Computed values

We ran DFT (r2SCAN) on Pt6Zn8Al [R-3] and found that its CIE L* is 80, its CIELAB red-green coordinate a* is 7, its color parameter b* is -2 and its chroma C* is 7.

We ran DFT (r2SCAN) on Sn4Ag2La3 [C2/m] and found that its CIE L* is 76, its CIELAB red-green coordinate a* is 1, its color parameter b* is -2 and its chroma C* is 2.

When Bi2ZnCa2 [Ibam] is calculated with r2SCAN+rVV10, the CIE L* is 73, the CIELAB red-green coordinate a* is 0.00, the color parameter b* is -2 and the chroma C* is 2.

We ran DFT (r2SCAN) on Ir2RhMg3Y3 [P-62m] and found that its CIE L* is 79, its CIELAB red-green coordinate a* is 1, its color parameter b* is -2 and its chroma C* is 2.

When TlTi5Se8 [C2/m] is calculated with DFT (r2SCAN), the CIE L* is 63, the CIELAB red-green coordinate a* is 4, the color parameter b* is -1 and the chroma C* is 4.

We ran DFT (r2SCAN) on Mo5W [C2/m] and found that its CIE L* is 81, its CIELAB red-green coordinate a* is 1, its color parameter b* is -1 and its chroma C* is 1.

We ran DFT (r2SCAN) on BaSrCu2As2 [P-3m1] and found that its CIE L* is 71, its CIELAB red-green coordinate a* is -1, its color parameter b* is -1 and its chroma C* is 1.

We ran DFT (r2SCAN) on Mg5SrGe2 [Immm] and found that its CIE L* is 80, its CIELAB red-green coordinate a* is -2, its color parameter b* is 0.00 and its chroma C* is 2.

We ran DFT (r2SCAN) on SnGa3Ir4La2 [P-4m2] and found that its CIE L* is 78, its CIELAB red-green coordinate a* is 1, its color parameter b* is 2 and its chroma C* is 2.

When PdTe5 [P2/m] is calculated with r2SCAN+rVV10, the CIE L* is 89, the CIELAB red-green coordinate a* is 1, the color parameter b* is 1 and the chroma C* is 2.

When BiZn2Pd5Ca2 [P4/mbm] is calculated with DFT (r2SCAN), the CIE L* is 80, the CIELAB red-green coordinate a* is 2, the color parameter b* is 1 and the chroma C* is 2.

When Zn2Pt2Ca3P4 [P-3m1] is calculated with DFT (r2SCAN), the CIE L* is 63, the CIELAB red-green coordinate a* is 20, the color parameter b* is 4 and the chroma C* is 21.

When InRuLa [Pnma] is calculated with DFT (r2SCAN), the CIE L* is 80, the CIELAB red-green coordinate a* is 0.00, the color parameter b* is -1 and the chroma C* is 1.

When MgScGe [P-62m] is calculated with DFT (r2SCAN), the CIE L* is 77, the CIELAB red-green coordinate a* is -1, the color parameter b* is -3 and the chroma C* is 3.

We ran DFT (r2SCAN) on PtRbSi [Cmce] and found that its CIE L* is 73, its CIELAB red-green coordinate a* is 2, its color parameter b* is 8 and its chroma C* is 9.

When A-site-ordered perovskite Mn4Cu3YO12 [Im-3] is calculated with r2SCAN+U, the CIE L* is 55, the CIELAB red-green coordinate a* is 4, the color parameter b* is -8 and the chroma C* is 8.